{"formula": "rhombohedral AlGaO3", "sg": "#161", "xc": "AM05", "unit cell volume (hexagonal axes, 30 atoms) [Å³]": 273.4}
{"formula": "tetragonal Al3Ru2Ca", "sg": "#123", "xc": "LDA", "conventional cell volume (Z = 1) [Å³]": 94.99, "volume per atom [Å³]": 15.83}
{"formula": "tetragonal Sn2TiHf5", "sg": "#139", "xc": "GAM", "unit cell volume [Å³]": 339.0, "number of formula units Z": 2, "volume per atom [Å³]": 21.19}
{"formula": "platinum", "xc": "PET-OMat-S (machine-learned potential)", "unit cell volume (4 atoms) [Å³]": 62.50}
{"formula": "rutile SnO2", "sg": "P42/mnm", "xc": "vdW-DF", "cell volume (Z = 2) [Å³]": 80.50}
{"formula": "orthorhombic In4P3As", "sg": "#38", "xc": "r2SCAN", "volume of the unit cell (16 atoms) [Å³]": 422.7}
{"formula": "CsZn4As3", "sg": "P4/mmm", "xc": "r2SCAN", "volume of the unit cell (8 atoms) [Å³]": 186.7}
{"formula": "monoclinic MgCd3SSe3", "sg": "#6", "xc": "r2SCAN", "volume of the conventional unit cell (8 atoms) [Å³]": 218.1, "volume per atom [Å³]": 27.26}
{"formula": "monoclinic ZnCd2MgTe3S", "sg": "#8", "xc": "PBEsol", "volume of the conventional unit cell [Å³]": 475.3, "number of formula units Z": 2}
{"formula": "monoclinic Bi4Cd4CaSr", "sg": "#10", "xc": "SevenNet-l3i5 (machine-learned potential)", "cell volume V [Å³]": 328.7, "number of formula units Z": 1}
{"formula": "Ge6SSeTe4", "sg": "P3m1", "xc": "rVV10", "unit cell volume (12 atoms) [Å³]": 326.6}
{"formula": "monoclinic Hf11NiO24", "sg": "#3", "xc": "r2SCAN", "unit cell volume (Z = 1) [Å³]": 428.0, "volume per atom [Å³]": 11.89}
{"formula": "C6H5AsN2S2", "sg": "P-1", "xc": "r2SCAN+rVV10", "cell volume V [Å³]": 399.0, "number of formula units Z": 2}
{"formula": "tetragonal PbSr3Se4", "sg": "#123", "xc": "TM", "cell volume V (Z = 1) [Å³]": 240.1}
{"formula": "YSb5O14", "sg": "P21", "xc": "r2SCAN", "unit cell volume (Z = 2) [Å³]": 480.0}
{"formula": "MoGe2C3", "sg": "P3m1", "xc": "PET-OMat-S (machine-learned potential)", "volume of the conventional unit cell (Z = 1) [Å³]": 74.91}